Calculated properties

Sc2GaF9 (#164), -3.6% axial strain in the [0001] direction by hybrid DFT (HSE06) -> computed smallest direct gap 9.049 eV, energy relative to the unstrained cell 4.281 meV/atom, uniaxial stress, positive in tension -2.225 GPa
Ag2AlAsS4 (#1) by DFT (r2SCAN) -> strongest Raman line 152 cm-1, strongest Raman line percent of area 18, strongest Raman line efficiency 2700 ×10⁻⁹ per cm per sr, total Raman efficiency 15000 ×10⁻⁹ per cm per sr, mean electronic permittivity 6.65
La2O2Se (#194), temperature: 300 K by DFT (r2SCAN) -> lattice thermal conductivity (a) 9.9 W/(m K), lattice thermal conductivity (b) 9.9 W/(m K), lattice thermal conductivity (c) 6.6 W/(m K)
c-BN (110) contacted by Nb3Au2 by r²SCAN with HSE06 band edges (remark: this method failed its lab check) -> electron barrier 3.13 eV, hole barrier 2.66 eV
Co4Ni (#12) by DFT (PBEsol) -> volume 10.4 Å³ per atom
CaPdCu4 (P-6m2) by DFT (r2SCAN) -> interband ε2 (0.5 eV) 84, interband ε2 (0.75 eV) 28, interband ε2 (1 eV) 40, interband ε2 (1.25 eV) 22, interband ε2 (1.5 eV) 15, interband ε2 (2 eV) 11
YMg9Au3 (#12) by DFT (r2SCAN) -> electrons per atom (filled shells, Y 4d) 2.7, band centre from the Fermi level (filled shells, Y 4d) -1.30 eV, electrons per atom (filled shells, Au 5d) 9.8, band centre from the Fermi level (filled shells, Au 5d) -5.14 eV
Li5MgAu6 (#10) by DFT (r2SCAN) -> formation energy -0.55 eV per atom
Nb3AsS3 (#176) by DFT (r2SCAN) (remark: metallic, and in good metals electrons carry most of the heat) -> bulk over shear modulus 1.67, longitudinal sound speed 5.65 km/s, transverse sound speed 3.26 km/s, mean sound speed 3.62 km/s, Debye temperature 395 K, minimum lattice thermal conductivity 0.91 W/(m K)
amorphous In38Sn35Zn27 oxide by r²SCAN+rVV10 (remark: a learned potential made the glass; this method failed its lab check; its conductivities tend to be low) -> Allen-Feldman thermal conductivity at 300 K 0.805 W/(m K), thermal diffusivity at 300 K 0.318 mm²/s
GeSb2Se5 (#10) by r²SCAN+rVV10 -> density 5.20 g/cm³, energy above competing phases 48 meV/atom, cohesive energy 3.14 eV/atom, states at Fermi level 0.02 per eV per atom
Pt2Cu3Zn (#11) by DFT (r2SCAN) -> unscreened plasma energy of free electrons 5.91 eV, least unscreened plasma energy over polarisations 5.64 eV, plasmonic quality −ε1/ε2 at 633 nm 0.62, sunlight absorbed by an opaque piece 32 %, daylight through a 10 nm film 29 %, width of hyperbolic range 0.00 eV
Ba4ZnGa (P4/mmm) by r²SCAN+rVV10 -> bulk modulus 16 GPa
Pu2ONBr (#12) by DFT (r2SCAN) -> formation energy -2.33 eV per atom
HgBeTe2 (#26), temperature: 300 K by r²SCAN+rVV10 -> frequency below which heat is carried in 100 nm grains (50%) 43 cm-1, frequency below which heat is carried in 100 nm grains (90%) 108 cm-1
GePbC (#119) by DFT (r2SCAN) -> formation energy 0.90 eV per atom
AlTaO4 (#12), point defect Va_Al, at the defect's most favorable μ limit by r²SCAN with HSE06 band edges (remark: further charges may be stable) -> formation energy with Fermi level at valence band top (charge +1) 4.83 eV, formation energy with Fermi level at valence band top (charge 0) 6.55 eV, formation energy with Fermi level at valence band top (charge -1) 8.12 eV, formation energy with Fermi level at valence band top (charge -2) 9.81 eV, formation energy with Fermi level at valence band top (charge -3) 12.39 eV
ScCrRh2 (#123) by DFT (r2SCAN) -> field gradient's asymmetry (Rh) 0.45
double perovskite Ca2ScNbO6 by DFT (r2SCAN) -> mean Bader basin volume (Ca) 11.6 Å³, mean Bader basin volume (Sc) 8.2 Å³, mean Bader basin volume (Nb) 8.8 Å³, mean Bader basin volume (O) 13.6 Å³
YAl3C3 (#194), (0001) surface plane, top layer a half-occupied layer of Y, then C by DFT (r2SCAN) -> work function 2.34 eV
ScPtSn (P-62c), (11-22) surface, ending in Pt over Sn by DFT (r2SCAN) -> work function 4.41 eV
Sc6Pd16Sn7 (Fm-3m) by DFT (r2SCAN) -> formation energy -0.75 eV per atom
LaBiOSe2 (#166) by r²SCAN+rVV10 -> density 6.96 g/cm³, energy above competing phases 19 meV/atom, cohesive energy 4.91 eV/atom
Mo2S5 (#166) by r²SCAN+rVV10 -> density 4.49 g/cm³, energy above competing phases 290 meV/atom, cohesive energy 4.47 eV/atom, states at Fermi level 0.32 per eV per atom
Pb2ZrTiO6 (110) (I4mm) [perovskite (100)]/SiSe2 (010) (Ibam) interface by r²SCAN+rVV10 with HSE06 band edges -> valence offset (film less substrate) 1.23 eV
Sc5RhGa4 (#123) by DFT (r2SCAN) -> formation energy -0.72 eV per atom
CsRb2Pb2F7 (#12) by DFT (r2SCAN) -> volume 22.8 Å³ per atom
YAu2(SO4)4 (#12) by DFT (r2SCAN) -> computed least direct gap 0.87 eV, computed band gap with spin-orbit coupling 0.74 eV
C12H16CaK2N12O16 (#12), point defect N_O, 8j, frac. coords. 0.2 0.15 0.68 by r²SCAN+rVV10 with HSE06 band edges -> zero phonon line (electron capture at charge 0) 3.90 eV, relaxation energy (electron capture at charge 0) 1.94 eV, mean phonon energy (electron capture at charge 0) 127 meV, lower bound on the Huang Rhys factor (electron capture at charge 0) 15.4, classical barrier to nonradiative capture (electron capture at charge 0) 0.49 eV, emission peak if radiative (electron capture at charge 0) 1.95 eV
Y2MgZn16 (#160) by DFT (r2SCAN) (remark: metallic, and in good metals electrons carry most of the heat) -> bulk over shear modulus 1.52, longitudinal sound speed 4.96 km/s, transverse sound speed 2.94 km/s, mean sound speed 3.25 km/s, Debye temperature 387 K, minimum lattice thermal conductivity 0.96 W/(m K)
RbLiLu2O4 (Cmcm) by DFT (r2SCAN) -> energy above hull 0.0 meV/atom, cohesive energy 5.86 eV/atom, density 7.64 g/cm³
nevskite (BiSe), free carriers (electrons) by HSE06 + SOC -> Seebeck coefficient at 300 K (doping 1e+18 per cm³) -25 μV/K, Seebeck coefficient at 300 K (doping 1e+19 per cm³) -32 μV/K, Seebeck coefficient at 300 K (doping 1e+20 per cm³) -56 μV/K